Calculated properties

## Au3Ni2La (No. 191)
DFT (r2SCAN) results
ΔHf: -0.39 eV per atom

## AgScAs2 (No. 129)
DFT (r2SCAN) results
ΔHf: -0.68 eV per atom